DFT results

compound & symmetry & theory & remark & result \\
\hline
orthorhombic H4 Li3 Pt3 & Pmmm, orthorhombic & r2SCAN & - & magnetic moment 0.00 μB per formula unit \\
Ba2SnP2Te & Pnma & r2SCAN+rVV10 & - & magnetic moment 0.00 μB per formula unit \\
monoclinic F4 Ge1 Zn1 & Cc, monoclinic & r2SCAN & - & total spin moment 0.00 μB/formula unit \\
orthorhombic Ni3 Sc4 Si1 & Amm2, orthorhombic & r2SCAN & - & total magnetic moment 0.00 μB per formula unit \\
tetragonal Hf9 Mg6 N16 & P$\bar{4}$2m, tetragonal & HSE06 & - & net moment 0.00 μB/formula unit \\
orthorhombic Mo2 Ni3 Si3 W1 & Pnma, orthorhombic & r2SCAN & - & net magnetic moment 0.00 μB/formula unit \\
Tl3RhPa2Se6 & C2/m & r2SCAN+rVV10 & - & total magnetic moment 1.73 μB per formula unit \\
tetragonal Co1 Ir1 Pb2 & P4/mmm, tetragonal & r2SCAN+SOC & another spin order may be lower & net magnetic moment 1.96 μB/formula unit \\
triclinic Ag1 Mn1 O5 P1 & P$\bar{1}$, triclinic & r2SCAN & - & total magnetic moment 0.00 μB/formula unit \\
Ca3(BO3)2 & Pnnm & r2SCAN & - & total magnetic moment per formula unit 0.00 μB \\
monoclinic Bi1 Cr1 O4 & C2/c, monoclinic & HSE06 & doubtful: it relaxed to a cell whose proportions differ from the given one's by over 8%; another spin order may be lower & total magnetic moment 1.00 μB/formula unit \\
NaNiAsO4 & R-3 & r2SCAN+U+rVV10 & - & net magnetic moment 0.00 μB per formula unit \\
monoclinic Hf1 Mo2 O6 & P2$_1$/c, monoclinic & r2SCAN+rVV10 & - & net magnetisation per formula unit 0.00 μB \\
TiTe & P4/nmm & r2SCAN+rVV10 & - & total magnetic moment 0.00 μB per formula unit \\
PdSe2 & C2/c & HSE06 & - & total magnetic moment 0.00 μB per formula unit \\
Mn4Rh4CuIr3Si4 & P-43m & HSE06 & another spin order may be lower & net magnetic moment 18.88 μB per formula unit \\
monoclinic Co1 Lu1 Sc2 & C2/m, monoclinic & PBEsol & - & total magnetic moment 0.00 μB/formula unit \\
rhombohedral barium manganate(V) (Ba$_3$Mn$_2$O$_8$) & R$\bar{3}$m, rhombohedral & r2SCAN+U & - & magnetic moment 0.00 μB/formula unit \\
monoclinic Ga4 Ge3 & C2/c, monoclinic & r2SCAN & - & net magnetisation per formula unit 0.00 μB \\
Ta2VO6 & Pbcn & r2SCAN & - & magnetic moment 0.00 μB per formula unit \\
orthorhombic Ge1 Mn1 O5 Ti1 & Pnma, orthorhombic & r2SCAN+U & - & magnetic moment 0.00 μB/formula unit \\
rhombohedral Ge1 Sb1 Te2 & R$\bar{3}$m, rhombohedral & r2SCAN & - & total spin moment 0.00 μB per formula unit \\
hexagonal Cd1 Hg1 La1 & P6$_3$/mmc, hexagonal & PBEsol & - & magnetic moment per formula unit 0.00 μB \\
LaBiFe2O6 & P4/mmm & PBEsol & another spin order may be lower & net magnetisation per formula unit 5.64 μB \\
monoclinic Sb3 Te6 Y1 & P2$_1$/m, monoclinic & r2SCAN+rVV10 & - & total spin moment per formula unit 0.00 μB \\
rhombohedral Ca2 La1 Ni9 & R$\bar{3}$m, rhombohedral & r2SCAN & - & magnetic moment 2.33 μB per formula unit \\
tau-Co$_{20}$Al$_3$B$_6$ & - & r2SCAN & - & magnetic moment per formula unit 23.08 μB \\
Zr3PbC & Pnma & r2SCAN & - & magnetic moment per formula unit 0.00 μB \\
tetragonal Ba1 H1 O2 V1 & P4/mmm, tetragonal & WC & other calculations of this phase find no net moment & magnetic moment 1.86 μB/formula unit \\
Co2Pd3Ni & P3m1 & HSE06 & another spin order may be lower & total spin moment 5.86 μB per formula unit \\
c-boron arsenide & - & HSE06 & - & total magnetic moment 0.00 μB/formula unit \\
CaMgAu2 & P21/m & r2SCAN & - & total magnetic moment 0.00 μB per formula unit \\